With PBEsol, we obtain for EuGa2 (space group #191) (remark: other calculations of this phase find no net moment) a magnetic moment of 7.04 μB per formula unit.